AuSbAs2 (R3m) by DFT (r2SCAN) -> Bader partial charge averaged over Au sites -0.41 e, Bader partial charge averaged over Sb sites 0.51 e, Bader partial charge averaged over As sites -0.05 e
ThCr2Si2-type BaRh2As2 (I4/mmm) by DFT (r2SCAN) -> Bader partial charge averaged over Ba sites 1.29 e, Bader partial charge averaged over Rh sites -0.25 e, Bader partial charge averaged over As sites -0.40 e
La-Mg-Ni compound LaMg4Ni2 (P4_2/mnm) by r²SCAN+DMFT at 600 K with a fixed double counting, paramagnetic -> DMFT gap in the paramagnetic phase 0.0 eV, effective mass enhancement from dynamical mean-field theory 1.06, DMFT Sommerfeld coefficient per mole of formula units 8.6 mJ/(mol K²), largest unscreened (instantaneous) local moment along one axis within DMFT 0.88 μ_B, largest long-lived local moment along one axis in paramagnetic DMFT 0.04 μ_B
lithium sodium tantalum selenide (LiNaTa2Se6) (Amm2) by DFT (r2SCAN) -> ΔH_f -0.8 eV atom⁻¹
sodium tin phosphide (NaSnP) (P6_3mc) by r²SCAN+rVV10 -> strain ε of the layer when freed from the bulk 2.6 %, bulk interlayer spacing 5.76 Å, closest interlayer contact distance 3.40 Å
tin lead silicide (Sn3PbSi2) (Imm2) by DFT (r2SCAN) -> cell volume per atom 31 A^3/atom
calcium silver aluminum silicide (Ca3AgAl3Si2) (P-62m) by DFT (r2SCAN) -> elastic modulus c11 127 GPa, elastic modulus c12 34.9 GPa, elastic modulus c13 33.6 GPa, elastic modulus c33 145 GPa, elastic modulus c44 65.4 GPa
chromium titanium zirconium nitride (CrTi2ZrN4) (R3m) by OFR2 -> near-Fermi-level density of states (DOS, window half-width ≈ 0.2 eV) 0.322 states/eV per atom, near-E_F spin polarization -19.25 %, largest local spin magnetic moment μ_spin 2.312 μ_B
Al2S2Te (I4_1md) by r²SCAN+D4 -> calculated band-gap energy 3.1 eV
Tl2VTe3O12 (R-3m) by hybrid DFT (HSE06) -> largest magnitude of the magnetisation integrated over one V-centred atomic sphere 0.77 μ_B
C7H12AgNO3S (C2), (100) surface, H-terminated, with C, half a layer of H, Ag, S and H beneath by r²SCAN+rVV10 -> shift of the outer H atoms toward the vacuum, relative to the slab midplane 0.25 Å
BeB2O4 (Pc) by hybrid DFT (HSE06) -> cell volume per atom 7 A^3/atom